Computed values

compound & symmetry & method & result \\
\hline
CaScTaIr$_{2}$ & I$\bar{4}$m2 & PBEsol & volume of the conventional unit cell (10 atoms) 205.0 Å³; volume per atom 20.50 Å³ \\
YPd$_{3}$Ga$_{2}$ & P6/mmm & r2SCAN & unit-cell volume 104.9 Å³; number of formula units Z 1; volume per atom 17.48 Å³ \\
BaNbO$_{2}$N & P4mm & PBEsol & unit-cell volume 70.90 Å³; number of atoms in the cell 5 \\
TaRhPtPd & I-4m2 & r2SCAN+SOC & unit cell volume 120.8 Å³; number of atoms in the cell 8 \\